NiCmO3 (Pnma) by r²SCAN+U => calculated band gap Eg of the nonmetallic spin channel 3.01 eV